{"compound": "Cd(BH4)2", "space_group": "P-4n2", "method": "r2SCAN", "magnetic moment [μB/formula unit]": 0.00}
{"compound": "UHBr2", "space_group": "R3m, no. 160", "method": "r2SCAN+rVV10", "magnetic moment [μB/formula unit]": 0.00}
{"compound": "ZnBe2P2", "space_group": "R3m, no. 160", "method": "r2SCAN", "magnetic moment [μB/formula unit]": 0.00}
{"compound": "stannite SnFeCu2S4", "method": "r2SCAN+rVV10", "magnetic moment [μB/formula unit]": 0.00}
{"compound": "NiAgF4", "space_group": "Cmmm, no. 65", "method": "r2SCAN+U", "magnetic moment [μB/formula unit]": 1.00}
{"compound": "CaCu2ZnO4", "space_group": "P42/mmc", "method": "r2SCAN", "magnetic moment [μB/formula unit]": 0.00}
{"compound": "LaCu2O4", "space_group": "C2/c", "method": "r2SCAN", "remark": "the magnetic order is undecided", "magnetic moment [μB/formula unit]": 0.00}
{"compound": "Pu3RaRb4O12", "space_group": "Cm, no. 8", "method": "r2SCAN+rVV10", "magnetic moment [μB/formula unit]": 0.00}
{"compound": "W3Nd2O12", "space_group": "Pbcn, no. 60", "method": "r2SCAN", "remark": "4f moments left out", "magnetic moment [μB/formula unit]": 0.00}
{"compound": "MnLaGe2", "space_group": "P21/m, no. 11", "method": "r2SCAN", "magnetic moment [μB/formula unit]": 0.00}
{"compound": "AgGeIO6", "space_group": "P312, no. 149", "method": "r2SCAN+rVV10", "magnetic moment [μB/formula unit]": 0.00}
{"compound": "ZnPbCs2O4", "space_group": "Pc, no. 7", "method": "r2SCAN", "magnetic moment [μB/formula unit]": 0.00}
{"compound": "ScHf2Ti3CuTe2", "space_group": "Amm2", "method": "r2SCAN+rVV10", "magnetic moment [μB/formula unit]": 0.00}
{"compound": "AlV2C MAX phase", "method": "MS2", "magnetic moment [μB/formula unit]": 0.00}
{"compound": "Mg7NaK6H8F13", "space_group": "Cm, no. 8", "method": "r2SCAN", "magnetic moment [μB/formula unit]": 0.00}
{"compound": "C12H16CuN2O8", "space_group": "P-1", "method": "r2SCAN+rVV10", "magnetic moment [μB/formula unit]": 1.00}
{"compound": "InHg2Ag", "space_group": "P4/mmm, no. 123", "method": "r2SCAN", "magnetic moment [μB/formula unit]": 0.00}
{"compound": "Sc2LiO3", "space_group": "Immm, no. 71", "method": "r2SCAN", "magnetic moment [μB/formula unit]": 0.00}
{"compound": "monazite-type NdAsO4", "method": "r2SCAN", "remark": "4f moments left out", "magnetic moment [μB/formula unit]": 0.00}
{"compound": "CdCaCs2H6", "space_group": "Fm-3m, no. 225", "method": "PBE0", "magnetic moment [μB/formula unit]": 0.00}
{"compound": "HfZr4N6", "space_group": "C2/m", "method": "PBEsol", "magnetic moment [μB/formula unit]": 0.00}
{"compound": "NiCaF3", "space_group": "Pm-3m, no. 221", "method": "r2SCAN", "remark": "another spin order may be lower", "magnetic moment [μB/formula unit]": 1.32}
{"compound": "U2Mo", "space_group": "P6/mmm", "method": "LDA", "magnetic moment [μB/formula unit]": 0.00}
{"compound": "NbNa3O4", "space_group": "P63mc, no. 186", "method": "r2SCAN", "magnetic moment [μB/formula unit]": 0.00}